| compound | symmetry | theory | remark | onset of direct absorption at 1 per μm [eV] | computed onset above band gap [eV] | onset of direct absorption at 10 per μm [eV] | direct absorption at 589 nm [per μm] | efficiency of an ideal solar cell 0.5 μm thick by direct absorption [%] |
|---|---|---|---|---|---|---|---|---|
| α-Sr₂V₂O₇ | - | r2SCAN shifted to the HSE06 gap | - | 5.12 | 0.06 | 5.24 | 0.00 | 0.0 |
| Rb₂PaF₆ | P4₂/mnm | r2SCAN shifted to the HSE06 gap | - | 4.96 | 2.03 | 5.20 | 0.00 | 0.1 |
| Sm(IO3)3 | P21/c | r2SCAN shifted to the HSE06 gap | 4f levels left out | 5.05 | 0.06 | 5.27 | 0.00 | 0.0 |
| C₄H₇N₃O₅S | Cc | r2SCAN+rVV10 shifted to the HSE06 gap | - | 4.82 | 0.02 | 4.82 | 0.00 | 0.0 |
| InSbO3 | R-3 | r2SCAN+rVV10 shifted to the HSE06 gap | - | 4.27 | 0.06 | 4.35 | 0.00 | 0.0 |
| RaPb₃O₄ | P6̄2c | r2SCAN shifted to the HSE06 gap | - | 2.93 | 0.04 | 3.98 | 0.00 | 5.1 |
| EuClF | P4/nmm | r2SCAN shifted to the HSE06 gap | - | 3.59 | 0.53 | 3.83 | 0.00 | 1.2 |
| KAsSeO₆ | P312 | r2SCAN shifted to the HSE06 gap | - | 5.19 | 0.35 | 5.59 | 0.00 | 0.0 |
| Li₃LuBr₆ | C2/c | r2SCAN+rVV10 shifted to the HSE06 gap | - | 5.90 | 0.25 | 6.13 | 0.00 | 0.0 |
| BaAcPuO₆ | P3̄1c | r2SCAN shifted to the HSE06 gap | - | 3.26 | 0.08 | 3.61 | 0.00 | 2.5 |
| Ba₂PoO₅ | C2/c | r2SCAN shifted to the HSE06 gap | - | 2.95 | 0.22 | 3.51 | 0.00 | 5.0 |
| C₂H₂CdClN₃ | C2/c | r2SCAN+rVV10 shifted to the HSE06 gap | - | 5.65 | 0.62 | 5.84 | 0.00 | 0.0 |